First-principles data

Formula & Space group & Method & Remark & Result \\
\hline
Bi2Sn2Se5 & P-3m1 & r2SCAN+rVV10 & - & unit cell volume 252.9 Å³; number of atoms in the cell 9 \\
Bi₂Te₃ & R3̄m & PBEsol+D3 & - & unit cell volume (hexagonal axes, 15 atoms) 497.5 Å³; volume per atom 33.17 Å³ \\
YSc3Al2N6 & Pmm2 & DFT (PBEsol) & - & unit cell volume 130.7 Å³; number of atoms in the cell 12; volume per atom 10.89 Å³ \\
WTi₄C₅ & R3̄m & MACE-MPA-0 (machine-learned potential) & - & unit cell volume (hexagonal axes) 305.8 Å³; number of formula units Z 3; volume per atom 10.19 Å³ \\
Ta3Co2 & I4/mmm & DFT (r2SCAN) & - & unit cell volume 149.4 Å³; number of atoms in the cell 10 \\
Hf₃Te₂Se & R32 & DFT (r2SCAN) & - & unit cell volume (hexagonal axes) 396.4 Å³; number of atoms in the cell 18; volume per atom 22.02 Å³ \\
Ni₃Be₂Si₄ & P3̄m1 & DFT (r2SCAN) & - & unit cell volume (Z = 2) 216.4 Å³ \\
SnMo₂O₈ & P3̄m1 & DFT (r2SCAN) & - & unit cell volume (11 atoms) 178.8 Å³ \\
CsSrBr3 & R3c & DFT (PBEsol) & - & unit cell volume (hexagonal axes, 30 atoms) 1202 Å³ \\
PdCu3N & Pm-3m & DFT (r2SCAN) & - & unit cell volume (Z = 1) 56.75 Å³ \\
Mg₄ZnS₅ & R3m & DFT (r2SCAN) & - & unit cell volume (hexagonal axes) 661.2 Å³; number of formula units Z 3; volume per atom 22.04 Å³ \\
Rh₂WO₆ & P4₂/mnm & PET-OMat-S (machine-learned potential) & - & unit cell volume (Z = 2) 200.6 Å³; volume per atom 11.15 Å³ \\
B2 ScCu & Pm3̄m & DFT (PBEsol) & - & unit cell volume (2 atoms) 33.15 Å³ \\
Hf3IrC2 & P63/mmc & DFT (r2SCAN) & - & unit cell volume 172.3 Å³; number of atoms in the cell 12 \\
TaNb₅W₂ & I4/mmm & DFT (PBEsol) & - & unit cell volume 272.1 Å³; number of formula units Z 2; volume per atom 17.01 Å³ \\
Ca2AlC4 & I4/mmm & DFT (r2SCAN) & - & unit cell volume (14 atoms) 198.3 Å³ \\
La2VO5 & P21/c & r2SCAN+U & - & unit cell volume 964.5 Å³; number of formula units Z 8; volume per atom 15.07 Å³ \\
K₂PdBr₄ & I4/mmm & rev-vdW-DF2 & - & unit cell volume (Z = 2) 463.3 Å³; volume per atom 33.09 Å³ \\
SnVS₃Se & P3m1 & PBE+D3(BJ) & - & unit cell volume (6 atoms) 115.6 Å³ \\
In2GaAlN4 & Ama2 & PET-OMAD-S (machine-learned potential) & - & unit cell volume 418.6 Å³; number of formula units Z 4 \\
ordered Hf₀.₅Zr₀.₅NbO₄ & Pm & SevenNet-l3i5 (machine-learned potential) & doubtful: it relaxed to a cell whose proportions differ from the given one's by over 8% & unit cell volume 142.1 Å³; number of atoms in the cell 12; volume per atom 11.84 Å³ \\
InSb₂Se₄Br & C2/m & DFT (PBE) & - & unit cell volume (Z = 4) 948.5 Å³ \\
TiV₄O₅ & I4/m & r2SCAN+U & - & unit cell volume (Z = 2) 205.2 Å³ \\
Ir₂Ni & Pnma & PET-OMat-S (machine-learned potential) & - & unit cell volume 161.1 Å³; number of formula units Z 4 \\
ordered KTa₀.₅Nb₀.₅O₃ & P4mm & DFT (LDA) & - & unit cell volume 125.8 Å³; number of atoms in the cell 10 \\
Cs₂RuF₂I₂Br₂ & Fmmm & hybrid DFT (HSE06) & - & unit cell volume 1340 Å³; number of formula units Z 4 \\
RuPd₂Pt₈ & C2/m & DFT (r2SCAN) & - & unit cell volume (22 atoms) 333.3 Å³ \\
La2TiRuO6 & P4/mmm & DFT (LDA) & - & unit cell volume 117.4 Å³; number of atoms in the cell 10 \\
PtAg₂Cu₃ & P4mm & DFT (LDA) & - & unit cell volume (Z = 1) 79.80 Å³ \\
Cu₂Pt₄SiB₂S₁₀ & P222₁ & DFT (r2SCAN) & - & unit cell volume 648.3 Å³; number of formula units Z 2 \\
(C₄H₆O₂)(Br₂) & C2/m & r2SCAN+D4 & - & unit cell volume 405.7 Å³; number of formula units Z 2 \\
ordered Tl₂PtSTe₀.₅Se₀.₅ & Cm & DFT (PBEsol) & - & unit cell volume 507.5 Å³; number of atoms in the cell 20; volume per atom 25.37 Å³ \\